Simulation summary

compound & symmetry & system & method & remark & result \\
\hline
Li$_4$MnVW$_2$O$_{12}$ & P1, No. 1 & - & r2SCAN+U & - & separation of the two highest valence bands in the VBM spin channel 0.66 eV \\
lead titanate/K$_{0.5}$Na$_{0.5}$TaO$_3$, (001) orientation, at the in-plane lattice constant of K$_{0.5}$Na$_{0.5}$TaO$_3$ & - & - & a dielectric-dependent hybrid with spin–orbit coupling & this method failed a lab check: barrier for electrons & E$_c$(K$_{0.5}$Na$_{0.5}$TaO$_3$) - E$_c$(PbTiO$_3$) 0.249 eV \\
HfSnO$_4$ (hafnium tin oxide) & I$\bar{4}$m2, No. 119 & at 300 K & DFT-r2SCAN & - & median mean free path (MFP) of heat-conducting phonons 52 nm; median group velocity of heat-carrying phonons 2.9 km/s; median phonon scattering time for heat-carrying modes 16 ps \\
NaTiVO$_5$ (sodium titanium vanadium oxide) & P2$_1$/c, No. 14 & no spin & DFT-r2SCAN & - & heat of formation -2.81 eV/atom \\
stannite-type copper zinc germanium selenide & - & - & PET-MAD-S 1.6 (machine-learned potential) & - & lowest zone-centre optic mode frequency (negative when imaginary) 62.74 1/cm \\
kagome-staircase nickel orthovanadate & - & at 300 K & r2SCAN+U & - & phonon thermal conductivity along the a axis 13 W/(m·K); κ$_L$ along b 11 W/(m·K); c-axis lattice thermal conductivity 14 W/(m·K) \\
La$_6$AsSe$_2$S$_3$ & C2/m, No. 12 & - & r2SCAN+rVV10 & - & ρλ along the worst axis 26.1 ×10⁻¹⁶ Ω m² \\
Y$_2$TeSe$_2$ & Immm, No. 71 & - & r2SCAN+rVV10 & - & per-axis rms displacement of Y atoms from equilibrium at 298 K 0.096 Å; per-axis rms displacement of Te atoms from equilibrium at 298 K 0.165 Å; per-axis rms displacement of Se atoms from equilibrium at 298 K 0.097 Å \\
Co4Zn & I4/m & - & DFT (LDA) & - & density of states within about 0.2 eV of the Fermi energy 1.267 states/eV per atom; spin polarisation in the vicinity of the Fermi level -66.50 %; maximum site-projected spin moment 1.451 Bohr magnetons \\
SrIrO$_4$ (strontium iridium oxide) & Pbcm, No. 57 & (001) slab, a half-occupied layer of IrO termination above O & DFT-r2SCAN & - & change in distance of the outermost Ir atoms from the slab midplane on relaxation -0.21 Å; change in distance of the outermost O atoms from the slab midplane on relaxation -0.36 Å \\
HfZr$_2$Ga$_2$ intermetallic & P4/mbm, No. 127 & (101) slab, 11.5 Å film & DFT-PBEsol & - & workfunction 3.76 eV \\
BaLa$_2$O$_4$ (barium lanthanum oxide) & Fd$\bar{3}$m, No. 227 & - & DFT-HSE06 & - & calculated E$_g$ 4.86 eV \\
Li$_2$Pb$_3$Br$_8$ (lithium lead bromide) & C2/m, No. 12 & - & r2SCAN+rVV10 shifted to the HSE06 gap & - & n(589 nm) at 31° from the a axis 2.11; refractive index for 589 nm light polarised parallel to the b-axis 2.15; principal refractive index at 589 nm (axis inclined 10° to c) 2.15 \\
Sc3SnTe2 & C2/m & - & r2SCAN+rVV10 & - & interband ε$_2$ at 0.5 eV 2.5; interband ε$_2$ at 0.75 eV 5.7; interband ε$_2$ at 1 eV 9.1; interband ε$_2$ at 1.25 eV 12; interband ε$_2$ at 1.5 eV 13; interband ε$_2$ at 2 eV 13 \\
CsRb$_3$Se$_2$ (cesium rubidium selenide) & P$\bar{4}$m2, No. 115 & - & PET-OMat-S (machine-learned potential) & - & Voigt–Reuss–Hill shear modulus 5.72 GPa; Young's modulus (Voigt–Reuss–Hill average) 15.01 GPa; second-order elastic constant C$_{11}$ 21.30 GPa; second-order elastic constant C$_{12}$ 11.00 GPa; second-order elastic constant C$_{13}$ 7.96 GPa; second-order elastic constant C$_{33}$ 23.54 GPa \\
TiNbGe (titanium niobium germanide) & Pmm2, No. 25 & - & DFT-PBEsol & - & calculated E$_g$ 0.00 eV \\